First-principles data

## rhombohedral lutetium thallium indium chloride LuTl2InCl6 in R3, lattice parameters set to ScTl2InCl6 values
DD-PBE0 results
calculated E_g: 4.76 eV

## K2ZrGe2O7 in C2/c, Al on Ge's site
HSE06 results
remark: further charges may be stable
trap level E_t − E_v (0/-): 1.31 eV
trap depth E_c − E_t (0/-): 4.63 eV

## BaBe8As6 in R-3
r2SCAN+SOC results
electronic band gap at the r2SCAN+SOC level: 0.54 eV

## orthorhombic thallium iridium fluoride Tl3IrF6 in Immm
r2SCAN results
atomic volume: 19.7 Å3/atom

## Heusler MnCo2Ge
r2SCAN results
lattice constant a: 5.685 Å
density: 8.872 g/cm3
average nearest-neighbor distance: 2.462 Å
minimum distance from Co to its nearest neighbors: 2.462 Å
largest Co–ligand distance in the first coordination shell: 2.462 Å
lab value: a = 5.75 Å (L2_1)

## hexagonal Sc2PBi in P63/mmc, pressurized to 0.5 GPa
PBEsol results
minimum optical phonon frequency ω_min at the Γ point (imaginary modes negative): 52.17 1/cm

## orthorhombic Sr6Ag2In intermetallic in Immm
r2SCAN results
Ag 4d PDOS per atom integrated over occupied states: 9.9
normalized first moment of the occupied Ag 4d projected density of states about E_F: -5.02 eV
In 5s PDOS per atom integrated over occupied states: 1.7
normalized first moment of the occupied In 5s projected density of states about E_F: -4.90 eV
In 5p PDOS per atom integrated over occupied states: 3.6
normalized first moment of the occupied In 5p projected density of states about E_F: -0.83 eV

## tetragonal Fe4Pd4Ni intermetallic in I4/mmm, (001) surface, 5.4 Å thick film
r2SCAN+rVV10 results
remark: doubtful: it includes the strain energy of another functional's geometry
surface energy: 2.30 J/m²

## monoclinic lanthanum cobalt indium oxide La2CoInO6 in P21/c
r2SCAN+U results
electron density-of-states effective mass: 1.9 m0
conduction band effective density of states N_c at 300 K: 6.4e+19 cm⁻³
energy difference between the first and second conduction bands: 0.00 eV
hole eff. mass: 5.1 m0
m_dh*: 9.6 m0
effective density of states in the valence band at 300 K: 7.5e+20 cm⁻³

## KWN2 in I-42d
r2SCAN results
W d partial DOS at the Fermi energy: 1.27 per eV per W atom

## CdI2-type GeI2 in P-3m1
r2SCAN+rVV10 results
bulk modulus K: 18 GPa

## cubic Sb12SiO20 in I23
Meep, on r2SCAN with the gap of HSE06 results
wire-grid polarizer extinction ratio at 248 nm: 29.4 dB
wire-grid transmission for the passed polarisation at 248 nm: 44 %

## monoclinic Cu2HgSnSeS3 in Cm, mobile electrons
HSE06+SOC results
thermoelectric power at 300 K and a carrier density of 1e+18 cm⁻³: -201 μV/K
thermoelectric power at 300 K and a carrier density of 1e+19 cm⁻³: -73 μV/K
thermoelectric power at 300 K and a carrier density of 1e+20 cm⁻³: -23 μV/K

## orthorhombic Cu8SiS6
r2SCAN results
effective mass of electrons along the crystallographic b axis: 0.29 m0
a-axis electron effective mass: 0.31 m0
effective electron mass in the c direction: 0.31 m0

## trigonal MgGeTeO6 in P-31c, aluminum replacing germanium (Al(Ge))
r2SCAN with HSE06 band edges results
remark: further charges may be stable
trap level E_t − E_v (0/-): 1.68 eV
trap depth E_c − E_t (0/-): 3.05 eV

## antiperovskite Sc3InN in Pm-3m, N 1s level
HSE06 results
E_B referred to the Fermi level: 396.58 eV

## monoclinic MgPd3Al6 intermetallic in P21/m
r2SCAN results
DOS at the Fermi level: 0.27 per eV per atom

## tetragonal zirconium cobalt nickel silicide ZrCoNiSi2 in I-4m2
r2SCAN results
bulk modulus K: 181 GPa

## InAlP2 in I-42d
r2SCAN results
Raman shift Δν̃ of the most intense peak: 312 1/cm
strongest Raman peak area as % of total spectral area: 49
absolute Raman scattering efficiency of the strongest line: 970 ×10⁻⁹ per cm per sr
total Raman scattering efficiency: 2000 ×10⁻⁹ per cm per sr
mean optical dielectric constant: 8.36

## triclinic calcium niobium oxide Ca2Nb2O7 in P-1
HSE06 results
calculated minimum direct band gap: 5.77 eV
bandgap calculated with spin–orbit coupling (SOC): 5.73 eV
lab value: Ca2Nb2O7 (phase not stated): band gap = 4.3 eV (powder)

## monoclinic Sc6BiSb2As3 in C2/m
r2SCAN results
elastic stiffness constant C44: 69.3 GPa
elastic stiffness constant C55: 40.1 GPa
elastic stiffness constant C66: 39.2 GPa
elastic stiffness constant C15: 14.0 GPa
elastic stiffness constant C25: -9.2 GPa
elastic stiffness constant C35: -8.1 GPa

## orthorhombic uranium iron boride UFe2B6 in Immm
r2SCAN results
largest magnetic moment from the spin density integrated over an atomic sphere: 1.81 μB

## TiGeO4 in P21/c, Cr on Ti's site
r2SCAN with HSE06 band edges results
E_ZPL (electron capture, initial charge 0): 1.67 eV
Franck–Condon shift for electron capture at charge 0: 0.80 eV
average phonon energy ⟨ħω⟩ for electron trapping at a defect of charge 0: 82 meV
lower bound on the HR factor for electron capture at charge 0: 9.8
emission peak energy for radiative electron capture in charge state 0: 0.87 eV

## triclinic C12H14N4S2 in P-1
r2SCAN+rVV10 results
shortest C–H bond length: 1.08 Å
shortest C–N bond length: 1.33 Å
shortest C–S bond length: 1.75 Å